DFT results

Task: estimate the r2SCAN result for orthorhombic ZrRhPtCu intermetallic [Pmmm].
Answer: colour parameter L* 83, a* value -1, colour coordinate b* 0.00 and C* 1

Task: estimate the r2SCAN+rVV10 with HSE06 band edges result for SrSn(111) [Cmcm]/SrS(100) [Fm$\bar{3}$m] (remark: this method failed a lab check: a barrier's change between two metals on one substrate).
Answer: Schottky barrier Φ$_n$ 0.707 eV and Schottky barrier Φ$_p$ 2.71 eV

Task: estimate the r2SCAN result for monoclinic Ba4ErRu3O12 [Cm] (remark: 4f levels left out).
Answer: E above hull 5 meV/atom, theoretical density 6.97 g/cc and total moment (4f moments not included) 0.00 μB per formula unit

Task: estimate the r2SCAN shifted to the HSE06 gap result for In2F3 [P-1].
Answer: direct absorption edge (α = 10 μm⁻¹) 1.58 eV and ideal PCE at 0.5 μm absorber thickness (direct transitions only) 13.2 %